{"formula": "ML α-In₂Se₃ (tetrahedral In down) in contact with Mo(100)", "xc": "r2SCAN+rVV10", "remark": "the sheet didn't stay whole", "unrelaxed work of separation [J/m²]": 5.19, "spacing [Å]": 1.70, "work function of the contact [eV]": 3.93, "change of vacuum level on adding the sheet [eV]": 1.44}
{"formula": "monolayer antimonene on NiSi2(111)", "xc": "r2SCAN+rVV10", "remark": "the sheet didn't stay whole", "unrelaxed work of separation [J/m²]": 1.063, "spacing [Å]": 2.392, "work function of the contact [eV]": 4.749, "change of vacuum level on adding the sheet [eV]": -0.284}
{"formula": "ML α-In₂Se₃ (octahedral In down) in contact with Cu(110)", "xc": "r2SCAN+rVV10", "unrelaxed work of separation [J/m²]": 1.388, "spacing [Å]": 2.183, "work function of the contact [eV]": 4.472, "change of vacuum level on adding the sheet [eV]": -0.551}
{"formula": "monolayer MoSi2N4 on VTe2", "xc": "r2SCAN+rVV10", "unrelaxed work of separation [J/m²]": 0.299, "spacing [Å]": 3.60, "work function of the contact [eV]": 4.694, "change of vacuum level on adding the sheet [eV]": -0.137}
{"formula": "ML PdS₂ in contact with Ni(111)", "xc": "r2SCAN+rVV10", "remark": "the sheet didn't stay whole", "unrelaxed work of separation [J/m²]": 2.239, "spacing [Å]": 1.886, "work function of the contact [eV]": 4.990, "change of vacuum level on adding the sheet [eV]": 0.292}